formula & symmetry & method & remark & total spin moment [μB/formula unit] \\
\hline
HfCrP & Pnma, #62 & r2SCAN meta-GGA & - & 0.00 \\
Li$_{5}$BO$_{4}$ & Pmmn, #59 & r2SCAN meta-GGA & - & 0.00 \\
CaAs2P & P-1 & r²SCAN+rVV10 & - & 0.00 \\
Cu$_{2}$CoI$_{4}$ & Fmm2, #42 & r2SCAN meta-GGA & - & 0.00 \\
HfSi$_{2}$O$_{3}$N$_{2}$ & Pbam, #55 & r2SCAN meta-GGA & - & 0.00 \\
potassium hexaiodotechnetate (K$_{2}$TcI$_{6}$) & P2$_{1}$/c, #14 & r2SCAN meta-GGA & - & 0.00 \\
Mo$_{7}$Co & Im$\bar{3}$m, #229 & r²SCAN+rVV10 & another spin order may be lower & 2.56 \\
PtSeI & Pmmn, #59 & rev-vdW-DF2 & - & 0.00 \\
K4TlNp3Se8 & R-3m & r²SCAN+rVV10 & - & 0.00 \\
H$_{2}$NiO$_{2}$ & P$\bar{3}$m1, #164 & B3LYP & other calculations of this phase find no net moment & 2.0 \\
Nb$_{2}$S$_{3}$ & P2$_{1}$/m, #11 & r2SCAN meta-GGA & the magnetic order is undecided & 0.1 \\
IrZn$_{2}$Sb & C2/m, #12 & r²SCAN+rVV10 & - & 0.00 \\
CsRh(SeO$_{4}$)$_{2}$ & P$\bar{3}$, #147 & r²SCAN+rVV10 & - & 0.00 \\
Na$_{4}$Al$_{3}$Cr(P$_{2}$O$_{7}$)$_{4}$ & P1, #1 & r²SCAN+U & - & 3.00 \\
InTiO3 & P63/mmc & r²SCAN+U & the magnetic order is undecided & 0.46 \\
CuMgNiCoSe4 & P21/m & r²SCAN+rVV10 & the magnetic order is undecided & 0.37 \\
CrGe$_{2}$F$_{6}$ & P$\bar{1}$, #2 & MS1 & another spin order may be lower & 4.00 \\
LiTeO$_{3}$ & R3, #146 & r2SCAN meta-GGA & - & 0.00 \\
GaAl4Sb5 & Imm2 & r2SCAN meta-GGA & - & 0.00 \\
Na$_{2}$CaTi$_{3}$W$_{3}$FeCo$_{5}$As$_{9}$ & P31m, #157 & r2SCAN meta-GGA & - & 0.00 \\
Pu$_{3}$Ge & P4mm, #99 & HSE06 hybrid DFT & - & 0.00 \\
NH$_{4}$C$_{2}$HO$_{4}$N$_{6}$ & P2$_{1}$/c, #14 & r²SCAN+rVV10 & - & 0.00 \\
Ge$_{3}$As$_{2}$Te$_{6}$ & R$\bar{3}$m, #166 & r2SCAN meta-GGA & - & 0.00 \\
Li$_{2}$YNpTe$_{4}$ & P2/m, #10 & r²SCAN+rVV10 & - & 0.00 \\
chromic iodide (CrI$_{3}$) & Pm$\bar{3}$m, #221 & LDA+SOC & another spin order may be lower & 4.21 \\
La4TiAsTe2 & P2/m & DFT-LDA & another spin order may be lower & 3.10 \\
CeNpO2Te & I4mm & r2SCAN meta-GGA & - & 0.00 \\
Ti$_{6}$WO$_{12}$ & R$\bar{3}$, #148 & HSEsol & another spin order may be lower & 6.00 \\
RuZn$_{16}$Sn$_{15}$As$_{24}$N$_{8}$ & P1, #1 & r2SCAN meta-GGA & - & 0.00 \\
Tl$_{2}$MnGeTe$_{4}$ & I$\bar{4}$2m, #121 & r2SCAN meta-GGA & - & 0.00 \\
GaGe$_{2}$As & R3m, #160 & r²SCAN+D4 & - & 0.00 \\
Gd3FeO6 & Cmc21 & DFT (PBE) & - & 16.0 \\